Simulation summary

Q: What does r2SCAN give for CeBa2Rb2O5 (C2)?
A: The volume of the conventional unit cell (20 atoms) is 405.8 Å³.

Task: estimate the SOGGA result for Cu3I2ClBr6 (C2/m).
Answer: cell volume (24 atoms) 601.9 Å³

Task: estimate the MACE-MPA-0 (machine-learned potential) result for FeCoB2 (Pmc21).
Answer: unit cell volume (Z = 2) 61.88 Å³ and volume per atom 7.735 Å³

Task: estimate the r2SCAN result for beta-germanium monotelluride.
Answer: volume of the conventional unit cell 212.9 Å³ and number of formula units Z 4